Calculated properties

## W2TiSi3 in Cm
PET-OMAD-S (machine-learned potential) results
volume of the unit cell (Z = 2): 172.0 Å³

## bcc Sn in Im-3m
PBEsol results
conventional cell volume (2 atoms): 52.05 Å³

## Li2ZnGeO4 in I-42m
SevenNet-l3i5 (machine-learned potential) results
unit cell volume (Z = 2): 178.9 Å³

## Nb5TcNi2B6 in Cm
PBEsol results
unit cell volume: 301.6 Å³
number of formula units Z: 2

## ScZn2GaAl in Imm2
HSE06 results
conventional cell volume (10 atoms): 172.7 Å³
volume per atom: 17.27 Å³

## WMo in Cmmm
SevenNet-l3i5 (machine-learned potential) results
conventional cell volume: 64.34 Å³
number of formula units Z: 2

## TiW5Al2 in P-4m2
SevenNet-l3i5 (machine-learned potential) results
unit cell volume: 125.7 Å³
number of atoms in the cell: 8
volume per atom: 15.71 Å³

## CsNbO3 in Pm-3m
PBEsol results
conventional cell volume: 68.71 Å³
number of atoms in the cell: 5

## BeOsSi in I4mm
PET-OMat-S (machine-learned potential) results
unit cell volume: 68.96 Å³
number of atoms in the cell: 6

## CrS2 in I-42d
PET-OMat-S (machine-learned potential) results
remark: doubtful: it relaxed to a cell whose proportions differ from the given one's by over 8%
cell volume V: 288.0 Å³
number of atoms in the cell: 12

## Zn4ZrP2Sb2 in P4/mmm
PBEsol results
cell volume V: 190.3 Å³
number of atoms in the cell: 9

## La3CrTiN6 in Cm
r2SCAN results
unit cell volume: 312.6 Å³
number of atoms in the cell: 22
volume per atom: 14.21 Å³

## Fe2CuAl2 in I4/mmm
r2SCAN results
cell volume V: 125.7 Å³
number of formula units Z: 2

## KAgSc2Se4 in Imma
r2SCAN results
cell volume (Z = 4): 762.2 Å³
volume per atom: 23.82 Å³

## ZrTaCo2 in P21/m
r2SCAN results
unit cell volume: 121.7 Å³
number of atoms in the cell: 8
volume per atom: 15.21 Å³

## Nb2MoRu9 in P-3m1
r2SCAN results
volume of the conventional unit cell (Z = 1): 172.2 Å³

## Zr6Au2Cu in C2/m
SevenNet-0 (machine-learned potential) results
volume of the unit cell (18 atoms): 375.4 Å³

## NiCu2 in Fm-3m
r2SCAN results
cell volume (Z = 4): 158.0 Å³

## ZrSc3Co8Al4 in Pm-3m
r2SCAN results
volume of the unit cell (16 atoms): 215.0 Å³

## Ti in Fddd
PBEsol results
unit cell volume: 132.5 Å³
number of atoms in the cell: 8

## Ta4Al2CN in P-3m1
PBEsol results
unit cell volume (Z = 1): 110.8 Å³

## La6TiVO12 in P-62m
PBEsol results
unit-cell volume: 395.1 Å³
number of atoms in the cell: 20
volume per atom: 19.75 Å³

## Ag3CuAl4 in P4/mmm
r²SCAN+SOC results
cell volume: 125.2 Å³
number of formula units Z: 1

## Ta4ReAu2 in I4/mmm
r2SCAN results
cell volume (Z = 2): 240.5 Å³